DFT results

Crystal; Symmetry; System; Theory; Remark; Result
Sr2NF; Fd-3m; C on N's site; r²SCAN with HSE06 band edges; further charges may be stable; "0–0 transition energy for hole capture starting from charge state -1 1.99 eV; relaxation energy for hole capture in charge state -1 0.72 eV; avg. phonon energy (h⁺ capture at q = -1) 34 meV; lower limit on the Huang–Rhys factor for hole capture by a center of charge -1 21.3; classical energy barrier for hole capture by multiphonon emission at charge -1 0.56 eV; luminescence band maximum for radiative capture of a hole by the defect with charge -1 1.27 eV"
orthorhombic tantalum(V) nitride; -; Cr incorporated on the Ta sublattice, on the 8f position with (x, y, z) = (0, 0.13, 0.56); r²SCAN with HSE06 band edges; -; "ZPL position for electron capture by a center of charge 0 1.24 eV; Franck-Condon shift d_FC for capture of an electron by a center of charge 0 0.81 eV; ⟨ħω⟩ (e⁻ capture, initial q = 0) 68 meV; classical nonradiative multiphonon (NMP) barrier for electron capture in charge state 0 0.06 eV"
TiSn3O8; Immm; N incorporated on the O sublattice, 4h site at (0, 0.2, 0.5); HSE06; -; "0–0 transition energy for hole capture starting from charge state -1 2.24 eV; relaxation energy for hole capture in charge state -1 1.08 eV; avg. phonon energy (h⁺ capture at q = -1) 58 meV; lower limit on the Huang–Rhys factor for hole capture by a center of charge -1 18.7; classical energy barrier for hole capture by multiphonon emission at charge -1 0.31 eV; luminescence band maximum for radiative capture of a hole by the defect with charge -1 1.16 eV"
indium gallium zinc oxide (ZnInGaO4); R3m; vanadium incorporated on the Zn sublattice; r²SCAN with HSE06 band edges; further charges may be stable; "0–0 transition energy for hole capture starting from charge state +2 1.84 eV; relaxation energy for hole capture in charge state +2 1.08 eV; avg. phonon energy (h⁺ capture at q = +2) 66 meV; lower limit on the Huang–Rhys factor for hole capture by a center of charge +2 16.4"
skutterudite iridium triarsenide; -; Te incorporated on the As sublattice; r²SCAN with HSE06 band edges; further charges may be stable; "ZPL position for electron capture by a center of charge +1 0.42 eV; Franck-Condon shift d_FC for capture of an electron by a center of charge +1 0.17 eV; ⟨ħω⟩ (e⁻ capture, initial q = +1) 19 meV; lower limit on the Huang–Rhys factor for electron capture by a center of charge +1 9.0; classical nonradiative multiphonon (NMP) barrier for electron capture in charge state +1 0.09 eV; E_em (radiative e⁻ capture, initial charge +1) 0.25 eV"
cubic scandia; Ia-3; Cl incorporated on the O sublattice; r²SCAN with HSE06 band edges; -; "0–0 transition energy for hole capture starting from charge state 0 4.89 eV; relaxation energy for hole capture in charge state 0 1.10 eV; avg. phonon energy (h⁺ capture at q = 0) 60 meV; lower limit on the Huang–Rhys factor for hole capture by a center of charge 0 18.2; classical energy barrier for hole capture by multiphonon emission at charge 0 3.25 eV; luminescence band maximum for radiative capture of a hole by the defect with charge 0 3.78 eV"
BaSr2AlO4F; I4/mcm; Sr vacancy; r²SCAN with HSE06 band edges; further charges may be stable; "ZPL position for electron capture by a center of charge -1 4.49 eV; Franck-Condon shift d_FC for capture of an electron by a center of charge -1 1.28 eV; ⟨ħω⟩ (e⁻ capture, initial q = -1) 56 meV; lower limit on the Huang–Rhys factor for electron capture by a center of charge -1 22.9; classical nonradiative multiphonon (NMP) barrier for electron capture in charge state -1 2.00 eV; E_em (radiative e⁻ capture, initial charge -1) 3.21 eV"
Al2(CN2)3; R-3c; Mg on Al's site; r²SCAN with HSE06 band edges; further charges may be stable; "ZPL position for electron capture by a center of charge 0 3.18 eV; Franck-Condon shift d_FC for capture of an electron by a center of charge 0 0.67 eV; ⟨ħω⟩ (e⁻ capture, initial q = 0) 74 meV; lower limit on the Huang–Rhys factor for electron capture by a center of charge 0 9.1; classical nonradiative multiphonon (NMP) barrier for electron capture in charge state 0 2.35 eV; E_em (radiative e⁻ capture, initial charge 0) 2.51 eV"
sphene (calcium titanium silicate); C2/c; Nb incorporated on the Ti sublattice; r²SCAN with HSE06 band edges; further charges may be stable; "0–0 transition energy for hole capture starting from charge state 0 3.79 eV; relaxation energy for hole capture in charge state 0 0.95 eV; avg. phonon energy (h⁺ capture at q = 0) 96 meV; lower limit on the Huang–Rhys factor for hole capture by a center of charge 0 9.9; luminescence band maximum for radiative capture of a hole by the defect with charge 0 2.84 eV"
SnTe3O8; Ia-3; Al incorporated on the Sn sublattice; r²SCAN with HSE06 band edges; further charges may be stable; "ZPL position for electron capture by a center of charge 0 3.67 eV; Franck-Condon shift d_FC for capture of an electron by a center of charge 0 1.19 eV; ⟨ħω⟩ (e⁻ capture, initial q = 0) 56 meV; lower limit on the Huang–Rhys factor for electron capture by a center of charge 0 21.2; classical nonradiative multiphonon (NMP) barrier for electron capture in charge state 0 1.30 eV; E_em (radiative e⁻ capture, initial charge 0) 2.48 eV"
MgBeO2; Pna21; Mg vacancy; r²SCAN with HSE06 band edges; -; "ZPL position for electron capture by a center of charge -1 3.57 eV; Franck-Condon shift d_FC for capture of an electron by a center of charge -1 1.28 eV; ⟨ħω⟩ (e⁻ capture, initial q = -1) 93 meV; lower limit on the Huang–Rhys factor for electron capture by a center of charge -1 13.8; classical nonradiative multiphonon (NMP) barrier for electron capture in charge state -1 1.02 eV; E_em (radiative e⁻ capture, initial charge -1) 2.29 eV"
Zn(NH3)CO3; Pna21; F on O's site, site 4a at 0.22 0.97 0.17; r²SCAN+rVV10 with HSE06 band edges; -; "ZPL position for electron capture by a center of charge 0 3.09 eV; Franck-Condon shift d_FC for capture of an electron by a center of charge 0 2.15 eV; ⟨ħω⟩ (e⁻ capture, initial q = 0) 80 meV; classical nonradiative multiphonon (NMP) barrier for electron capture in charge state 0 0.10 eV"
Sm2CoScO6; P21/c; Co-on-Sc antisite defect; r²SCAN with HSE06 band edges; -; "0–0 transition energy for hole capture starting from charge state -2 3.60 eV; relaxation energy for hole capture in charge state -2 0.32 eV; avg. phonon energy (h⁺ capture at q = -2) 53 meV; lower limit on the Huang–Rhys factor for hole capture by a center of charge -2 6.1; classical energy barrier for hole capture by multiphonon emission at charge -2 8.34 eV; luminescence band maximum for radiative capture of a hole by the defect with charge -2 3.28 eV"
aluminum tantalate (AlTaO4); Pbcn; N incorporated on the O sublattice, crystallographic site 8d, x/a = 0.23, y/b = 0.19, z/c = 0.08; r²SCAN with HSE06 band edges; -; ZPL position for electron capture by a center of charge 0 2.77 eV
Ca2Sb2S5; P21/c; interstitial S; r²SCAN+rVV10 with HSE06 band edges; further charges may be stable; "ZPL position for electron capture by a center of charge +2 1.59 eV; Franck-Condon shift d_FC for capture of an electron by a center of charge +2 1.05 eV; ⟨ħω⟩ (e⁻ capture, initial q = +2) 14 meV; lower limit on the Huang–Rhys factor for electron capture by a center of charge +2 73.9; classical nonradiative multiphonon (NMP) barrier for electron capture in charge state +2 0.07 eV"
AlGeO3; P-31m; Al vacancy; r²SCAN with HSE06 band edges; -; "ZPL position for electron capture by a center of charge -2 2.07 eV; Franck-Condon shift d_FC for capture of an electron by a center of charge -2 0.87 eV; ⟨ħω⟩ (e⁻ capture, initial q = -2) 69 meV; lower limit on the Huang–Rhys factor for electron capture by a center of charge -2 12.6; classical nonradiative multiphonon (NMP) barrier for electron capture in charge state -2 0.41 eV; E_em (radiative e⁻ capture, initial charge -2) 1.20 eV"
ordered Mg0.2Zn0.8S; P3m1; Mg vacancy, crystallographic site 1a located at 0, 0, 0; r²SCAN with HSE06 band edges; -; "ZPL position for electron capture by a center of charge -1 2.16 eV; Franck-Condon shift d_FC for capture of an electron by a center of charge -1 0.36 eV; ⟨ħω⟩ (e⁻ capture, initial q = -1) 43 meV; lower limit on the Huang–Rhys factor for electron capture by a center of charge -1 8.5; classical nonradiative multiphonon (NMP) barrier for electron capture in charge state -1 2.23 eV; E_em (radiative e⁻ capture, initial charge -1) 1.80 eV"
sillimanite (Al2SiO5); Pnma; N incorporated on the O sublattice, crystallographic site 8d, x/a = 0.22, y/b = 0.01, z/c = 0.87; r²SCAN with HSE06 band edges; further charges may be stable; "ZPL position for electron capture by a center of charge 0 3.99 eV; Franck-Condon shift d_FC for capture of an electron by a center of charge 0 1.38 eV; ⟨ħω⟩ (e⁻ capture, initial q = 0) 89 meV; lower limit on the Huang–Rhys factor for electron capture by a center of charge 0 15.6; classical nonradiative multiphonon (NMP) barrier for electron capture in charge state 0 1.23 eV; E_em (radiative e⁻ capture, initial charge 0) 2.61 eV"
alpha-AlF3; R-3c; interstitial Fe; HSE06; -; "0–0 transition energy for hole capture starting from charge state +1 6.20 eV; relaxation energy for hole capture in charge state +1 1.45 eV; avg. phonon energy (h⁺ capture at q = +1) 69 meV; lower limit on the Huang–Rhys factor for hole capture by a center of charge +1 21.0; classical energy barrier for hole capture by multiphonon emission at charge +1 3.88 eV; luminescence band maximum for radiative capture of a hole by the defect with charge +1 4.74 eV"
Ca2HfO4; Pbam; Al incorporated on the Hf sublattice; r²SCAN with HSE06 band edges; -; "ZPL position for electron capture by a center of charge 0 4.21 eV; Franck-Condon shift d_FC for capture of an electron by a center of charge 0 1.45 eV; ⟨ħω⟩ (e⁻ capture, initial q = 0) 57 meV; lower limit on the Huang–Rhys factor for electron capture by a center of charge 0 25.5; classical nonradiative multiphonon (NMP) barrier for electron capture in charge state 0 1.31 eV; E_em (radiative e⁻ capture, initial charge 0) 2.76 eV"
silver thiogallate (AgGaS2); Pna21; interstitial S; r²SCAN with HSE06 band edges; -; "ZPL position for electron capture by a center of charge +1 1.71 eV; Franck-Condon shift d_FC for capture of an electron by a center of charge +1 0.43 eV; E_em (radiative e⁻ capture, initial charge +1) 1.28 eV; full width at half maximum of the emission band at 300 K for electron capture at charge +1 0.36 eV"
Sc2Mo3O12; Pbcn; Zr on Sc's site; r²SCAN with HSE06 band edges; further charges may be stable; "0–0 transition energy for hole capture starting from charge state 0 3.95 eV; relaxation energy for hole capture in charge state 0 1.07 eV; avg. phonon energy (h⁺ capture at q = 0) 96 meV; lower limit on the Huang–Rhys factor for hole capture by a center of charge 0 11.1; classical energy barrier for hole capture by multiphonon emission at charge 0 1.94 eV; luminescence band maximum for radiative capture of a hole by the defect with charge 0 2.88 eV"
ordered Cd0.25Zn0.75Se; P-43m; F incorporated on the Se sublattice; r²SCAN with HSE06 band edges; -; "0–0 transition energy for hole capture starting from charge state -1 1.52 eV; relaxation energy for hole capture in charge state -1 0.55 eV; avg. phonon energy (h⁺ capture at q = -1) 20 meV; lower limit on the Huang–Rhys factor for hole capture by a center of charge -1 27.2; classical energy barrier for hole capture by multiphonon emission at charge -1 0.43 eV; luminescence band maximum for radiative capture of a hole by the defect with charge -1 0.97 eV"
Ba4B2ON4; Cmce; Eu on Ba's site, site 8f at 0 0.19 0.31; r²SCAN with HSE06 band edges; further charges may be stable; "ZPL position for electron capture by a center of charge +1 2.19 eV; Franck-Condon shift d_FC for capture of an electron by a center of charge +1 0.79 eV; ⟨ħω⟩ (e⁻ capture, initial q = +1) 45 meV; lower limit on the Huang–Rhys factor for electron capture by a center of charge +1 17.8; classical nonradiative multiphonon (NMP) barrier for electron capture in charge state +1 0.61 eV; E_em (radiative e⁻ capture, initial charge +1) 1.39 eV"
ScInS2; R-3m; In-on-S antisite defect; r²SCAN with HSE06 band edges; further charges may be stable; "0–0 transition energy for hole capture starting from charge state +2 0.48 eV; relaxation energy for hole capture in charge state +2 0.38 eV; avg. phonon energy (h⁺ capture at q = +2) 20 meV; lower limit on the Huang–Rhys factor for hole capture by a center of charge +2 19.0; classical energy barrier for hole capture by multiphonon emission at charge +2 0.01 eV"
4H-silicon carbide; -; interstitial Ni atom; DD-RSH-CAM; further charges may be stable; "0–0 transition energy for hole capture starting from charge state 0 1.71 eV; relaxation energy for hole capture in charge state 0 0.44 eV; avg. phonon energy (h⁺ capture at q = 0) 89 meV; lower limit on the Huang–Rhys factor for hole capture by a center of charge 0 4.9; classical energy barrier for hole capture by multiphonon emission at charge 0 0.92 eV; luminescence band maximum for radiative capture of a hole by the defect with charge 0 1.27 eV"
lanthanum calcium oxyborate (Ca4LaO(BO3)3); Cm; B vacancy, site multiplicity 4, Wyckoff letter b, coordinates 0.31, 0.2, 0.76; r²SCAN with HSE06 band edges; further charges may be stable; "ZPL position for electron capture by a center of charge -1 3.24 eV; classical nonradiative multiphonon (NMP) barrier for electron capture in charge state -1 0.01 eV"
Ca2TiO4; Pnma; La incorporated on the Ca sublattice, Wyckoff position 4c at (0.22, 0.25, 0.49); r²SCAN with HSE06 band edges; further charges may be stable; "0–0 transition energy for hole capture starting from charge state 0 4.43 eV; relaxation energy for hole capture in charge state 0 1.25 eV; avg. phonon energy (h⁺ capture at q = 0) 70 meV; lower limit on the Huang–Rhys factor for hole capture by a center of charge 0 17.9; classical energy barrier for hole capture by multiphonon emission at charge 0 2.02 eV; luminescence band maximum for radiative capture of a hole by the defect with charge 0 3.18 eV"
beta-Al2TiO5; Cmcm; Si on Al's site; r²SCAN with HSE06 band edges; further charges may be stable; "0–0 transition energy for hole capture starting from charge state 0 3.75 eV; relaxation energy for hole capture in charge state 0 0.86 eV; avg. phonon energy (h⁺ capture at q = 0) 93 meV; lower limit on the Huang–Rhys factor for hole capture by a center of charge 0 9.2; classical energy barrier for hole capture by multiphonon emission at charge 0 2.45 eV; luminescence band maximum for radiative capture of a hole by the defect with charge 0 2.90 eV"
alpha-Si3N4; P31c; Sr on Si's site, site 6c at 0.08 0.51 0; HSE06; -; "ZPL position for electron capture by a center of charge -1 3.32 eV; Franck-Condon shift d_FC for capture of an electron by a center of charge -1 0.97 eV; ⟨ħω⟩ (e⁻ capture, initial q = -1) 91 meV; lower limit on the Huang–Rhys factor for electron capture by a center of charge -1 10.7; classical nonradiative multiphonon (NMP) barrier for electron capture in charge state -1 1.42 eV; E_em (radiative e⁻ capture, initial charge -1) 2.35 eV"
HgZn2S3; Fdd2; S-on-Hg antisite defect; r²SCAN with HSE06 band edges; further charges may be stable; "ZPL position for electron capture by a center of charge +1 1.38 eV; Franck-Condon shift d_FC for capture of an electron by a center of charge +1 0.43 eV; ⟨ħω⟩ (e⁻ capture, initial q = +1) 23 meV; lower limit on the Huang–Rhys factor for electron capture by a center of charge +1 18.2; classical nonradiative multiphonon (NMP) barrier for electron capture in charge state +1 0.54 eV; E_em (radiative e⁻ capture, initial charge +1) 0.96 eV"
lanthanum dititanate (La2Ti2O7); P21; N incorporated on the O sublattice, crystallographic site 2a located at 0.27, 0.66, 0.59; r²SCAN with HSE06 band edges; -; "ZPL position for electron capture by a center of charge 0 2.78 eV; Franck-Condon shift d_FC for capture of an electron by a center of charge 0 0.99 eV; ⟨ħω⟩ (e⁻ capture, initial q = 0) 61 meV; lower limit on the Huang–Rhys factor for electron capture by a center of charge 0 16.2; classical nonradiative multiphonon (NMP) barrier for electron capture in charge state 0 0.82 eV; E_em (radiative e⁻ capture, initial charge 0) 1.79 eV"